First-principles data

tetragonal PrBi2AuO4 (space group P4/mmm, tetragonal) by r2SCAN, at 0 K, by one route -> spontaneous polarization 0.0 μC cm⁻²
orthorhombic Mg(OH)F (space group Pnma, orthorhombic) by r2SCAN+rVV10, at 0 K, by one route -> spontaneous polarization 0.0 μC cm⁻²